Simulation summary

## Ge1 Ti1 V1 [P4/nmm, no. 129]
r²SCAN results
total magnetic moment per atom: 0.00 μB per atom

## Co1 Hf1 Ni1 [Imma, no. 74], 1 + 1 superlattice
LDA (VWN) results
total magnetic moment per atom: 0.02 μB per atom